DFT results

HSE predicts that trigonal BaMgAu2V2O8 (P-3) has a formation energy of -2.01 eV per atom.

r²SCAN gives a random alloy of LaCu0.125Ga0.875O3 (R-3c) a formation energy of -2.87 eV per atom.

r²SCAN gives Ni6GaSn (P-6m2) a formation energy of -0.18 eV per atom.

r²SCAN gives monoclinic AgCd(SO4)2 (C2/m) a formation energy of -1.26 eV per atom.

r²SCAN predicts that tetragonal AuGa5Te8 (P-42m) has a formation energy of -0.36 eV per atom.

r2SCAN+U gives Ba3FeO4 (R-3c) a formation energy of -2.57 eV per atom.

r²SCAN gives orthorhombic BaRh2AsP (Cmcm) a formation energy of -1.03 eV per atom.

r²SCAN predicts that ZrAl2N (Cmmm) has a formation energy of -0.69 eV per atom.

MACE-MPA-0 (machine-learned potential) predicts that Fe5Co2 (C2/m) has a formation energy of -0.02 eV per atom.

r²SCAN gives trigonal Nb5WC3 (P3m1) a formation energy of -0.53 eV per atom.

rSCAN gives tetragonal Na5PS (P4/mmm) a formation energy of -0.76 eV per atom.

r²SCAN gives tetragonal Ta4N5 (I4/m) a formation energy of -1.27 eV per atom.